First-principles data

[r2SCAN+SOC] orthorhombic MgPd2(001) in Pnma, 16.2 Å film: work function = 4.06 eV
[r2SCAN meta-GGA] Cr5Al in Cmmm, (010) surface, 12.1 Å film (remark: doubtful): work function = 4.65 eV
[r2SCAN meta-GGA] hexagonal Sc3In in P63/mmc, (10-13) surface: work function = 3.52 eV
[r2SCAN meta-GGA] tetragonal Nb4CoP(001) in P4/mcc, terminated by CoP over 4 Nb: work function = 4.24 eV
[r2SCAN meta-GGA] monoclinic Ti6CO3N2(001) in C2/m, terminated by a half layer of N over Ti, O, Ti and C: work function = 3.52 eV
[DFT-LDA] cubic TiNiCuAl(110) in F-43m, 8.3 Å film: work function = 4.53 eV
[DFT-LDA] CaCoSb2, (101) slab, about 8 Å thick (on the ordered crystal's own axes): work function = 4.42 eV
[r2SCAN meta-GGA] orthorhombic Ti3WIr2(110) in Cmmm, terminated by a half layer of Ir over Ti and Ir: work function = 3.97 eV
[r2SCAN meta-GGA] orthorhombic WMo(111) in Cmmm: work function = 4.71 eV
[r2SCAN meta-GGA] Cu5Sn in C2/m, (001) surface: work function = 4.53 eV
[r2SCAN meta-GGA] triclinic MnFe4Ga(12-2) in P-1: work function = 4.56 eV
[TM] PdCd, (110) slab, about 11 Å thick: work function = 4.22 eV
[PBEsol+D3(BJ)] hexagonal SnAs(10-10) in P63/mmc, 13.7 Å film: work function = 4.81 eV
[r2SCAN meta-GGA] RhPtIn4 in P4/mmm, (100) surface, ending in PtIn2 over RhIn2: work function = 4.36 eV
[r2SCAN meta-GGA] Fe6AlGe in P4/mmm, (112) surface: work function = 4.69 eV
[r2SCAN meta-GGA] cubic ScRhZn4(100) in F-43m, terminated by 2 Zn over Sc: work function = 4.63 eV
[r2SCAN+rVV10] Sc4SbTe3 in I4/mmm, (100) surface, ending in Sc4SbTe3 over Sc4SbTe3: work function = 3.27 eV
[r2SCAN meta-GGA] FeGe2, (100) slab, about 9 Å thick, with Si for the outermost Ge (remark: doubtful): work function = 4.94 eV
[r2SCAN meta-GGA] rhombohedral Mg2NiCu3(10-11) in R-3m, terminated by NiCu2 over Mg: work function = 4.59 eV
[r2SCAN meta-GGA] cubic Sc6Pd7Al16(100) in Fm-3m, terminated by 4 Al over Sc: work function = 4.33 eV
[GGA-PBEsol] orthorhombic ZrGeSi(151) in Cmcm: work function = 4.21 eV
[r2SCAN meta-GGA] rhombohedral IrGaSi6(02-21) in R-3: work function = 4.52 eV
[r2SCAN meta-GGA] hexagonal CrOs3(10-10) in P63/mmc: work function = 4.95 eV
[BEEF-vdW] RuIr2Co2 in R-3m, (0001) surface, 10.5 Å film (remark: doubtful): work function = 5.63 eV